DFT results

CoLaGeP (space group P4/nmm, No. 129) was studied in PBEsol+DMFT, where its coefficient of the T-linear term in the electronic heat capacity equals 7.352 mJ/(mol K²).